Computed values

Calculations on CuRbS (P63/mmc, hexagonal) with PET-OMAD, quasi-harmonic to first order (on a structure that the potential relaxed and DFT didn't) yield a mean linear thermal expansivity at 300 K calculated with a machine-learned force field (MLFF) of 21.8 ppm/K, a lattice thermal expansion coefficient (1/a)(da/dT) at 300 K with an ML potential of 12.3 ppm/K, an αb (300 K, MLIP) of 12.3 ppm/K and a linear thermal expansion coefficient αc at 300 K calculated with a machine learning interatomic potential of 40.9 ppm/K.
With a learned potential, quasi-harmonic to first order, on a structure that the potential relaxed and DFT didn't, we obtain for Al9Os3Y2 (Cmcm, orthorhombic) a mean linear thermal expansivity at 300 K calculated with a machine-learned force field (MLFF) of 8.4 ppm/K, a mean αL (ML potential, 300–1000 K) of 9.1 ppm/K, a Grüneisen γ (300 K, ML potential) of 1.48, a thermal pressure coefficient αK_T at 300 K (MLIP) of 3.27 MPa/K, a lattice thermal expansion coefficient (1/a)(da/dT) at 300 K with an ML potential of 9.2 ppm/K and an αb (300 K, MLIP) of 12.4 ppm/K.
Calculations on Au4Ag3MgPr2 (R-3m, rhombohedral) with a learned potential, quasi-harmonic to first order, on a structure that the potential relaxed and DFT didn't yield a mean linear thermal expansivity at 300 K calculated with a machine-learned force field (MLFF) of 15.7 ppm/K, a Grüneisen γ (300 K, ML potential) of 2.25, a thermal pressure coefficient αK_T at 300 K (MLIP) of 4.37 MPa/K, a lattice thermal expansion coefficient (1/a)(da/dT) at 300 K with an ML potential of 12.7 ppm/K, an αb (300 K, MLIP) of 12.7 ppm/K and a linear thermal expansion coefficient αc at 300 K calculated with a machine learning interatomic potential of 21.9 ppm/K.
Calculations on Zr5BP3 (P63/mcm, hexagonal) with a learned potential, quasi-harmonic to first order, on a structure that the potential relaxed and DFT didn't yield a mean linear thermal expansivity at 300 K calculated with a machine-learned force field (MLFF) of 7.7 ppm/K, a mean αL (ML potential, 300–1000 K) of 8.4 ppm/K, a Grüneisen γ (300 K, ML potential) of 1.71, a thermal pressure coefficient αK_T at 300 K (MLIP) of 3.80 MPa/K, a lattice thermal expansion coefficient (1/a)(da/dT) at 300 K with an ML potential of 5.9 ppm/K and an αb (300 K, MLIP) of 5.9 ppm/K.
Calculations on niobium diphosphide (C2/m, monoclinic) with a learned potential, quasi-harmonic to first order, on a structure that the potential relaxed and DFT didn't yield a mean linear thermal expansivity at 300 K calculated with a machine-learned force field (MLFF) of 4.7 ppm/K, a mean αL (ML potential, 300–1000 K) of 5.4 ppm/K, a Grüneisen γ (300 K, ML potential) of 1.02 and a thermal pressure coefficient αK_T at 300 K (MLIP) of 2.26 MPa/K.
With a learned potential, quasi-harmonic to first order, on a structure that the potential relaxed and DFT didn't, we obtain for Zn12Lu (I4/mmm, tetragonal) a mean linear thermal expansivity at 300 K calculated with a machine-learned force field (MLFF) of 21.2 ppm/K, a Grüneisen γ (300 K, ML potential) of 2.06, a thermal pressure coefficient αK_T at 300 K (MLIP) of 5.35 MPa/K, a lattice thermal expansion coefficient (1/a)(da/dT) at 300 K with an ML potential of 19.8 ppm/K, an αb (300 K, MLIP) of 19.8 ppm/K and a linear thermal expansion coefficient αc at 300 K calculated with a machine learning interatomic potential of 24.1 ppm/K.
With a learned potential, quasi-harmonic to first order, on a structure that the potential relaxed and DFT didn't, we obtain for TlHo2Ge2 (P4/mbm, tetragonal) a mean linear thermal expansivity at 300 K calculated with a machine-learned force field (MLFF) of 14.8 ppm/K, a Grüneisen γ (300 K, ML potential) of 1.81, a thermal pressure coefficient αK_T at 300 K (MLIP) of 3.22 MPa/K, a lattice thermal expansion coefficient (1/a)(da/dT) at 300 K with an ML potential of 20.7 ppm/K, an αb (300 K, MLIP) of 20.7 ppm/K and a linear thermal expansion coefficient αc at 300 K calculated with a machine learning interatomic potential of 2.9 ppm/K.
Calculations on Tl3Au4 (R-3m, rhombohedral) with PET-OMAD, quasi-harmonic to first order (on a structure that the potential relaxed and DFT didn't) yield a mean linear thermal expansivity at 300 K calculated with a machine-learned force field (MLFF) of 22.0 ppm/K, a Grüneisen γ (300 K, ML potential) of 2.59, a lattice thermal expansion coefficient (1/a)(da/dT) at 300 K with an ML potential of 19.3 ppm/K, an αb (300 K, MLIP) of 19.3 ppm/K and a linear thermal expansion coefficient αc at 300 K calculated with a machine learning interatomic potential of 27.3 ppm/K.
With PET-MAD, quasi-harmonic to first order (on a structure that the potential relaxed and DFT didn't), we obtain for 2H-copper indium oxide a mean linear thermal expansivity at 300 K calculated with a machine-learned force field (MLFF) of 4.0 ppm/K, a mean αL (ML potential, 300–1000 K) of 5.4 ppm/K, a Grüneisen γ (300 K, ML potential) of 0.60, a lattice thermal expansion coefficient (1/a)(da/dT) at 300 K with an ML potential of 3.4 ppm/K, an αb (300 K, MLIP) of 3.4 ppm/K and a linear thermal expansion coefficient αc at 300 K calculated with a machine learning interatomic potential of 5.2 ppm/K.
Calculations on Ni3MgCa2N3 (P-62m, hexagonal) with a learned potential, quasi-harmonic to first order, on a structure that the potential relaxed and DFT didn't yield a mean linear thermal expansivity at 300 K calculated with a machine-learned force field (MLFF) of 5.9 ppm/K, a mean αL (ML potential, 300–1000 K) of 7.4 ppm/K, a Grüneisen γ (300 K, ML potential) of 0.69, a thermal pressure coefficient αK_T at 300 K (MLIP) of 1.39 MPa/K, a lattice thermal expansion coefficient (1/a)(da/dT) at 300 K with an ML potential of 8.3 ppm/K and an αb (300 K, MLIP) of 8.3 ppm/K.
Calculations on Ni4NdAs3 (P4/mmm, tetragonal) with a learned potential, quasi-harmonic to first order, on a structure that the potential relaxed and DFT didn't yield a mean linear thermal expansivity at 300 K calculated with a machine-learned force field (MLFF) of 14.2 ppm/K, a mean αL (ML potential, 300–1000 K) of 14.8 ppm/K, a Grüneisen γ (300 K, ML potential) of 2.19, a thermal pressure coefficient αK_T at 300 K (MLIP) of 5.63 MPa/K, a lattice thermal expansion coefficient (1/a)(da/dT) at 300 K with an ML potential of 16.5 ppm/K and an αb (300 K, MLIP) of 16.5 ppm/K.
Calculations on MgThHoLi (F-43m, cubic) with PET-OMat, quasi-harmonic to first order (on a structure that the potential relaxed and DFT didn't) yield a mean linear thermal expansivity at 300 K calculated with a machine-learned force field (MLFF) of 13.5 ppm/K, a mean αL (ML potential, 300–1000 K) of 14.1 ppm/K, a Grüneisen γ (300 K, ML potential) of 1.12, a lattice thermal expansion coefficient (1/a)(da/dT) at 300 K with an ML potential of 13.5 ppm/K, an αb (300 K, MLIP) of 13.5 ppm/K and a linear thermal expansion coefficient αc at 300 K calculated with a machine learning interatomic potential of 13.5 ppm/K.
With PET-OMAD, quasi-harmonic to first order (on a structure that the potential relaxed and DFT didn't), we obtain for CuAu-type InMg a mean linear thermal expansivity at 300 K calculated with a machine-learned force field (MLFF) of 34.2 ppm/K, a Grüneisen γ (300 K, ML potential) of 1.99, a lattice thermal expansion coefficient (1/a)(da/dT) at 300 K with an ML potential of 44.5 ppm/K, an αb (300 K, MLIP) of 44.5 ppm/K and a linear thermal expansion coefficient αc at 300 K calculated with a machine learning interatomic potential of 13.6 ppm/K.
Calculations on Ba4Pd3 (I-43d) with a learned potential, quasi-harmonic to first order, on a structure that the potential relaxed and DFT didn't yield a mean linear thermal expansivity at 300 K calculated with a machine-learned force field (MLFF) of 19.3 ppm/K, a Grüneisen γ (300 K, ML potential) of 1.37, a thermal pressure coefficient αK_T at 300 K (MLIP) of 1.73 MPa/K, a lattice thermal expansion coefficient (1/a)(da/dT) at 300 K with an ML potential of 19.3 ppm/K, an αb (300 K, MLIP) of 19.3 ppm/K and a linear thermal expansion coefficient αc at 300 K calculated with a machine learning interatomic potential of 19.3 ppm/K.
With PET-OMat, quasi-harmonic to first order (on a structure that the potential relaxed and DFT didn't), we obtain for TaDyN2 (P63/mmc, hexagonal) a mean linear thermal expansivity at 300 K calculated with a machine-learned force field (MLFF) of 6.1 ppm/K, a mean αL (ML potential, 300–1000 K) of 7.2 ppm/K, a Grüneisen γ (300 K, ML potential) of 1.61, a lattice thermal expansion coefficient (1/a)(da/dT) at 300 K with an ML potential of 4.9 ppm/K, an αb (300 K, MLIP) of 4.9 ppm/K and a linear thermal expansion coefficient αc at 300 K calculated with a machine learning interatomic potential of 8.4 ppm/K.
With a learned potential, quasi-harmonic to first order, on a structure that the potential relaxed and DFT didn't, we obtain for La2Al3Ge4 (Cmce) a mean linear thermal expansivity at 300 K calculated with a machine-learned force field (MLFF) of 16.8 ppm/K, a Grüneisen γ (300 K, ML potential) of 2.04, a thermal pressure coefficient αK_T at 300 K (MLIP) of 3.88 MPa/K, a lattice thermal expansion coefficient (1/a)(da/dT) at 300 K with an ML potential of 15.9 ppm/K, an αb (300 K, MLIP) of 15.7 ppm/K and a linear thermal expansion coefficient αc at 300 K calculated with a machine learning interatomic potential of 18.8 ppm/K.